Simulation summary

When RbInSe2 [R-3m] is calculated with PBEsol (remark: doubtful), the direction-averaged optical dielectric constant is 6.887, the lattice thermal conductivity at 300 K, averaged over x, y and z is 1.395 W/m·K, the κ_lat ⊥ c at 300 K is 1.508 W/m·K, the c-axis lattice thermal conductivity at 300 K is 1.171 W/m·K, the average lattice thermal conductivity of the isotopically pure crystal at 300 K is 1.400 W/m·K and the long-wavelength index of refraction (isotropic average) is 2.624.

We ran PBEsol on cubic double perovskite MoCaBa2O6 and found that its direction-averaged optical dielectric constant is 4.894, its long-wavelength index of refraction (isotropic average) is 2.212 and its n_e − n_o is 0.000.